Computed values

## BiTaP4O14 (P21/c, No. 14)
r2SCAN results
formation energy: -2.4 eV/atom

## RhCu2Br6 (C2/m, No. 12)
r²SCAN+rVV10 results
formation energy: -0.5 eV/atom

## CuIrCoGe (F-43m, No. 216)
r2SCAN results
formation energy: -0.1 eV/atom

## SnAu6Pd (I4/mmm, No. 139)
r²SCAN+D3(BJ)-ATM results
formation energy: -0.1 eV/atom

## Ti2Zr2Ge3 (C2/m, No. 12)
PET-OMAD-S (machine-learned potential) results
formation energy: -0.4 eV/atom

## AlGa2In2As5 (R3m, No. 160)
r2SCAN results
formation energy: -0.4 eV/atom

## InHoSrBr6 (P-31c, No. 163)
r²SCAN+rVV10 results
formation energy: -1.9 eV/atom

## La2OS2 (Ibam, No. 72)
HSE06 results
formation energy: -2.9 eV/atom

## Al3Ni2Co (P-3m1, No. 164)
WC results
remark: doubtful: it includes the strain energy of another functional's geometry
formation energy: -0.6 eV/atom

## rock-salt HgSe
RPA@r²SCAN results
remark: doubtful: it includes the strain energy of another functional's geometry
formation energy: -0.1 eV/atom
measured: HgSe (F-43m): formation enthalpy -10.4 kcal/mol (298 K)

## RaSiO3 (R-3m, No. 166)
r2SCAN results
formation energy: -2.9 eV/atom

## Na2AuAs (Cmcm)
PBEsol results
formation energy: -0.5 eV/atom